When BiPS4 [Ibca] is calculated with r2SCAN+rVV10 shifted to the HSE06 gap, the refractive index at 589 nm (along a) is 3.07, the refractive index at 589 nm (along b) is 3.09 and the refractive index at 589 nm (along c) is 3.02.

When RbZnMnCl5 [C2/c] is calculated with r2SCAN+U+rVV10 shifted to the HSE06 gap, the refractive index at 589 nm (at 5° from a) is 1.73, the refractive index at 589 nm (along b) is 1.74 and the refractive index at 589 nm (nearly perpendicular to the ab plane) is 1.76.

When Cr2(NH3)6(NH2)3I3 [P63/mmc] is calculated with r2SCAN+rVV10 shifted to the HSE06 gap, the refractive index at 589 nm (across c) is 1.75 and the refractive index at 589 nm (along c) is 1.78.

We ran r2SCAN shifted to the HSE06 gap on chalcopyrite AgGaS2 [I-42d] and found that its refractive index at 589 nm (across c) is 2.61 and its refractive index at 589 nm (along c) is 2.58. Measurements on it find a refractive index of 2.34 (single crystal, at 10600 nm, in the basal plane, 293 K) and a refractive index of 2.3012 (single crystal, at 10000 nm, along c, 293 K).

When Ga2Br2Cl [P-1] is calculated with r2SCAN+rVV10 shifted to the HSE06 gap, the refractive index at 589 nm (at 24° from b) is 2.16, the refractive index at 589 nm (at 33° from a) is 2.31 and the refractive index at 589 nm (nearly perpendicular to the ab plane) is 2.71.

When Ba3PtAl10O20 [C2/m] is calculated with r2SCAN shifted to the HSE06 gap, the refractive index at 589 nm (nearly perpendicular to the bc plane) is 1.75, the refractive index at 589 nm (along b) is 1.76 and the refractive index at 589 nm (at 8° from c) is 1.79.

We ran r2SCAN+rVV10 shifted to the HSE06 gap on TaOBr2Cl [C2/m] and found that its refractive index at 589 nm (along b) is 2.20, its refractive index at 589 nm (at 42° from a) is 2.22 and its refractive index at 589 nm (at 15° from c) is 2.38.

When K2Cu2NiF6 [C2/m] is calculated with r2SCAN+U shifted to the HSE06 gap, the refractive index at 589 nm (along b) is 1.56, the refractive index at 589 nm (at 4° from a) is 1.56 and the refractive index at 589 nm (nearly perpendicular to the ab plane) is 1.68.

When Na2AgZnF8 [P-1] is calculated with r2SCAN shifted to the HSE06 gap, the refractive index at 589 nm (at 46° from b) is 1.49, the refractive index at 589 nm (at 38° from a) is 2.00 and the refractive index at 589 nm (at 46° from c) is 2.06.

When Li2LaPrO2Te2 [P4mm] is calculated with r2SCAN shifted to the HSE06 gap, the refractive index at 589 nm (across c) is 2.57 and the refractive index at 589 nm (along c) is 2.47.

When CaBi2O(BO3)2 [Pnma] is calculated with r2SCAN shifted to the HSE06 gap with spin–orbit coupling, the refractive index at 589 nm (along a) is 2.24, the refractive index at 589 nm (along b) is 2.10 and the refractive index at 589 nm (along c) is 2.17.

When La3GdO4Cl4 [Pmm2] is calculated with r2SCAN shifted to the HSE06 gap, the refractive index at 589 nm (along a) is 2.01, the refractive index at 589 nm (along b) is 2.01 and the refractive index at 589 nm (along c) is 1.97.